Calculated properties

Task: estimate the r2SCAN meta-GGA result for orthorhombic ordered VW0.75Mo0.25 in Pmmm.
Answer: states at the Fermi level per eV per atom of its element (V 3d) 0.76, states at the Fermi level per eV per atom of its element (W 5d) 0.58 and states at the Fermi level per eV per atom of its element (Mo 4d) 0.54